{"formula": "face-centered cubic nickel", "xc": "revPBE", "cell volume V [Å³]": 44.45, "number of atoms in the cell": 4, "volume per atom [Å³]": 11.11}
{"formula": "In2Ga4P3Sb3", "sg": "P3m1", "xc": "r2SCAN", "cell volume V [Å³]": 316.2, "number of atoms in the cell": 12}
{"formula": "Ni2Pd2Si3Sn", "sg": "Pm", "xc": "PET-OMat-S (machine-learned potential)", "cell volume V [Å³]": 119.2, "number of formula units Z": 1}
{"formula": "Na2CaPbF8", "sg": "Pmmm", "xc": "r2SCAN", "cell volume V [Å³]": 157.0, "number of formula units Z": 1}
{"formula": "F2Pb2Te", "sg": "I4/mmm", "xc": "r2SCAN+rVV10", "cell volume V (Z = 2) [Å³]": 222.4}
{"formula": "GeNb5", "sg": "P2/m", "xc": "PET-MAD-S 1.6 (machine-learned potential)", "cell volume V (6 atoms) [Å³]": 105.1}
{"formula": "CGeOSn", "sg": "P3m1", "xc": "SevenNet-0 (machine-learned potential)", "cell volume V [Å³]": 64.12, "number of formula units Z": 1}
{"formula": "Li3Zn2Sn4", "sg": "P63/mmc", "xc": "r2SCAN+rVV10", "cell volume V [Å³]": 383.9, "number of formula units Z": 2, "volume per atom [Å³]": 21.33}
{"formula": "AsNi9Os2", "sg": "P4/mmm", "xc": "PBEsol", "cell volume V [Å³]": 134.9, "number of atoms in the cell": 12}
{"formula": "D023 hafnium trialuminide", "xc": "rVV10", "cell volume V [Å³]": 275.4, "number of atoms in the cell": 16}
{"formula": "Sc2In3AlN6", "sg": "Fmmm", "xc": "SevenNet-l3i5 (machine-learned potential)", "cell volume V (96 atoms) [Å³]": 1144}
{"formula": "Bi2CaMg2", "sg": "P-3m1", "xc": "PET-OMAD-S (machine-learned potential)", "cell volume V (5 atoms) [Å³]": 147.2, "volume per atom [Å³]": 29.45}
{"formula": "lanthanum zirconate", "sg": "C2/m", "xc": "PET-MAD-S 1.6 (machine-learned potential)", "cell volume V (22 atoms) [Å³]": 398.8, "volume per atom [Å³]": 18.13}
{"formula": "Mo2PV", "sg": "I-42m", "xc": "r2SCAN", "cell volume V (32 atoms) [Å³]": 445.8, "volume per atom [Å³]": 13.93}
{"formula": "Cl6CrCuRb2", "sg": "Fm-3m", "xc": "r2SCAN+U", "cell volume V [Å³]": 943.2, "number of atoms in the cell": 40}
{"formula": "KCaP", "sg": "P-62m", "xc": "optB88-vdW", "cell volume V [Å³]": 249.4, "number of formula units Z": 3, "volume per atom [Å³]": 27.72}
{"formula": "inverse Heusler AlCoFe2", "xc": "r2SCAN", "cell volume V [Å³]": 185.9, "number of atoms in the cell": 16}
{"formula": "TeS", "sg": "P1", "xc": "r2SCAN", "remark": "doubtful: it relaxed to a cell whose proportions differ from the given one's by over 8%", "cell volume V [Å³]": 182.1, "number of atoms in the cell": 6, "volume per atom [Å³]": 30.35}
{"formula": "CdHgSeTe", "sg": "Pmm2", "xc": "Stillinger-Weber (force field)", "cell volume V [Å³]": 123.1, "number of atoms in the cell": 4}
{"formula": "HfMgO4Zn", "sg": "Cm", "xc": "PBEsol+U", "cell volume V [Å³]": 175.9, "number of atoms in the cell": 14}
{"formula": "BaSn2S5", "sg": "Pccn", "xc": "SCAN", "cell volume V [Å³]": 827.8, "number of formula units Z": 4}
{"formula": "CoNiPd2", "sg": "P4/mmm", "xc": "EAM (force field)", "cell volume V (4 atoms) [Å³]": 52.61}
{"formula": "germanium monohydride", "sg": "P42/mmc", "xc": "TPSS", "cell volume V (Z = 2) [Å³]": 48.34}
{"formula": "As3In4S4SbSn4", "sg": "R3m", "xc": "PBEsol", "cell volume V (hexagonal axes, Z = 3) [Å³]": 1300}
{"formula": "dicobalt carbide", "sg": "Pnnm", "xc": "MS-B86bl", "cell volume V (6 atoms) [Å³]": 53.31, "volume per atom [Å³]": 8.886}
{"formula": "Mg2TaN2", "sg": "P-3m1", "xc": "vdW-DF-cx", "cell volume V (5 atoms) [Å³]": 62.40, "volume per atom [Å³]": 12.48}
{"formula": "AgLiTe2Tl2", "sg": "P-4m2", "xc": "r2SCAN+rVV10", "cell volume V (Z = 1) [Å³]": 171.4}
{"formula": "Br6Cs2LiSb", "sg": "Fm-3m", "xc": "r2SCAN", "cell volume V [Å³]": 1365, "number of atoms in the cell": 40, "volume per atom [Å³]": 34.14}
{"formula": "Al4HfZr", "sg": "F-43m", "xc": "HSE06", "cell volume V [Å³]": 417.2, "number of formula units Z": 4}
{"formula": "C2MoTi", "sg": "P63/mmc", "xc": "PBEsol", "cell volume V [Å³]": 79.12, "number of atoms in the cell": 8}
{"formula": "Al4Bi3In2P3", "sg": "P3m1", "xc": "PET-OMAD-S (machine-learned potential)", "cell volume V (Z = 1) [Å³]": 327.5}
{"formula": "Fe2Ge3", "sg": "P-4c2", "xc": "BEEF-vdW", "cell volume V (20 atoms) [Å³]": 282.0}